First-principles data

Rb2Pt3Se4 (space group C2/m) was studied in HSEsol, where its unit cell volume equals 528.7 Å³, its number of formula units Z equals 2 and its volume per atom equals 29.37 Å³.